Simulation summary

Sc2Ir5SiB2 [P4/mbm, #127], free holes / r2SCAN + SOC (remark: The undoped crystal's own electrons and holes change the coefficient by 10 μV/K or more up to 10²¹ per cm³ at 300 K, up to 10²¹ at 600 K and up to 10²¹ at 900 K, and the second set's often at heavier doping and lower temperature too. Those values, of which some even have their sign reversed, hang on the overlap, and on giving electrons and holes the same relaxation time. r2SCAN can close a real gap. HSE06 gives these bands no gap) / thermoelectric power at 300 K and a carrier density of 1e+18 cm⁻³: -20 μV K⁻¹ / thermoelectric power at 300 K and a carrier density of 1e+19 cm⁻³: -20 μV K⁻¹ / thermoelectric power at 300 K and a carrier density of 1e+20 cm⁻³: -21 μV K⁻¹ / thermoelectric power at 300 K and a carrier density of 1e+21 cm⁻³: -29 μV K⁻¹
Bi3InTe6 [R3m], electrons / r2SCAN + SOC (remark: The undoped crystal's own electrons and holes change the coefficient by 10 μV/K or more up to 10¹⁹ per cm³ at 300 K, up to 10¹⁹ at 600 K and up to 10²⁰ at 900 K, and the second set's often at heavier doping and lower temperature too. Those values hang on the gap, and on giving electrons and holes the same relaxation time. r2SCAN usually makes a gap too narrow. HSE06 gives these bands a gap of 0.03 eV) / thermoelectric power at 300 K and a carrier density of 1e+18 cm⁻³: -60 μV K⁻¹ / thermoelectric power at 300 K and a carrier density of 1e+19 cm⁻³: -97 μV K⁻¹ / thermoelectric power at 300 K and a carrier density of 1e+20 cm⁻³: -71 μV K⁻¹
PtCr2O8 [C2/m, #12], free holes / r2SCAN + SOC (remark: The undoped crystal's own electrons and holes change the coefficient by 10 μV/K or more up to 10¹⁹ per cm³ at 900 K, and the second set's often at heavier doping and lower temperature too. Those values, of which some even have their sign reversed, hang on the gap, and on giving electrons and holes the same relaxation time. r2SCAN usually makes a gap too narrow. HSE06 gives these bands a gap of 2.12 eV) / thermoelectric power at 300 K and a carrier density of 1e+18 cm⁻³: 702 μV K⁻¹ / thermoelectric power at 300 K and a carrier density of 1e+19 cm⁻³: 504 μV K⁻¹ / thermoelectric power at 300 K and a carrier density of 1e+20 cm⁻³: 306 μV K⁻¹ / thermoelectric power at 300 K and a carrier density of 1e+21 cm⁻³: 114 μV K⁻¹
ZnGaAlTe2Se2 [P1, #1], electrons as charge carriers / HSE06 + SOC / thermoelectric power at 300 K and a carrier density of 1e+18 cm⁻³: -406 μV K⁻¹ / thermoelectric power at 300 K and a carrier density of 1e+19 cm⁻³: -218 μV K⁻¹ / thermoelectric power at 300 K and a carrier density of 1e+20 cm⁻³: -101 μV K⁻¹ / thermoelectric power at 300 K and a carrier density of 1e+21 cm⁻³: -35 μV K⁻¹
SrHgO2 [R-3m], electrons / HSE06 + SOC / thermoelectric power at 300 K and a carrier density of 1e+18 cm⁻³: -613 μV K⁻¹ / thermoelectric power at 300 K and a carrier density of 1e+19 cm⁻³: -415 μV K⁻¹ / thermoelectric power at 300 K and a carrier density of 1e+20 cm⁻³: -224 μV K⁻¹ / thermoelectric power at 300 K and a carrier density of 1e+21 cm⁻³: -78 μV K⁻¹
strontium hexahydroxozincate [P21/c, #14], electrons as charge carriers / r2SCAN + SOC / thermoelectric power at 300 K and a carrier density of 1e+18 cm⁻³: -379 μV K⁻¹ / thermoelectric power at 300 K and a carrier density of 1e+19 cm⁻³: -191 μV K⁻¹ / thermoelectric power at 300 K and a carrier density of 1e+20 cm⁻³: -58 μV K⁻¹
α-boron suboxide, free holes / r2SCAN + SOC / thermoelectric power at 300 K and a carrier density of 1e+18 cm⁻³: 525 μV K⁻¹ / thermoelectric power at 300 K and a carrier density of 1e+19 cm⁻³: 331 μV K⁻¹ / thermoelectric power at 300 K and a carrier density of 1e+20 cm⁻³: 156 μV K⁻¹ / thermoelectric power at 300 K and a carrier density of 1e+21 cm⁻³: 52 μV K⁻¹
zinc oxide [P63mc, #186], free holes / r2SCAN + SOC (remark: The undoped crystal's own electrons and holes change the coefficient by 10 μV/K or more up to 10¹⁸ per cm³ at 900 K, and the second set's often at heavier doping and lower temperature too. Those values hang on the gap, and on giving electrons and holes the same relaxation time. r2SCAN usually makes a gap too narrow) / thermoelectric power at 300 K and a carrier density of 1e+18 cm⁻³: 637 μV K⁻¹ / thermoelectric power at 300 K and a carrier density of 1e+19 cm⁻³: 440 μV K⁻¹ / thermoelectric power at 300 K and a carrier density of 1e+20 cm⁻³: 252 μV K⁻¹ / thermoelectric power at 300 K and a carrier density of 1e+21 cm⁻³: 97 μV K⁻¹